Q: What does HSE give for hexagonal Pd1 Xe35 (space group P-6m2, no. 187)?
A: The calculated band gap is 2.54 eV.

Task: estimate the HSE06+D3(BJ) result for TiPtS3Se (space group P3m1) (-0.8% biaxial strain in the (0001) plane).
Answer: calculated band gap 0.60 eV

Q: What does HSE give for orthorhombic Bi2 Mg1 Na2 Zn1 (space group Ibam, no. 72)?
A: The calculated band gap is 0.47 eV.

Q: What does DFT-LDA give for Nb2Ti3Ir (space group R-3m) (on the lattice of Zr2Ti3Ir)?
A: The calculated band gap is 0.00 eV.

Q: What does r2SCAN+rVV10 give for cubic Ba1 I8 Rb6 (space group Fm-3m, no. 225)?
A: The calculated band gap is 4.57 eV.

Task: estimate the r2SCAN+rVV10 result for PtPS4 (space group P-1).
Answer: calculated band gap 0.00 eV

Task: estimate the r²SCAN result for orthorhombic Bi1 K1 Li2 (space group Pmmn, no. 59).
Answer: calculated band gap 0.74 eV

Task: estimate the r2SCAN+rVV10 result for trigonal Cs2 Se1 Te3 Y2 (space group P3m1, no. 156).
Answer: calculated band gap 1.48 eV